Computed values

## Rb3RuO5 (space group P3_121)
DFT-r2SCAN results
energy above the hull (EAH): 0.0 meV/atom
E_coh: 3.94 eV/atom
ρ_calc: 4.20 g/cc

## Pd8SbTe2 (space group C2/m)
DFT-r2SCAN results
imaginary part of the interband dielectric function at 0.5 eV: 87
imaginary part of the interband dielectric function at 0.75 eV: 56
imaginary part of the interband dielectric function at 1 eV: 43
imaginary part of the interband dielectric function at 1.25 eV: 34
imaginary part of the interband dielectric function at 1.5 eV: 27
imaginary part of the interband dielectric function at 2 eV: 16